DFT results

CaLaY2Fe (P4/mmm) by r2SCAN with spin–orbit coupling => MCA energy 0.17 meV per magnetic atom